First-principles data

Crystal; Symmetry; System; Theory; Remark; Result
tetragonal In2AsP; P-4m2; P-site vacancy (V_P), optimal growth conditions for forming the defect; r2SCAN+rVV10 with HSE06 band edges; further charges may be stable; formation energy with Fermi level in mid gap 1.74 eV
orthorhombic Ba3AlHO4; Pnma; temperature: 300 K; r2SCAN; -; "lattice thermal conductivity 1.8 W/(m K); isotopically pure lattice thermal conductivity 1.8 W/(m K); lattice thermal conductivity in 100 nm grains 1.4 W/(m K); lattice thermal diffusivity 0.96 mm²/s; isochoric heat capacity 1.88 MJ/(m³ K); heat capacity weighted anharmonic linewidth percent of frequency 3.9"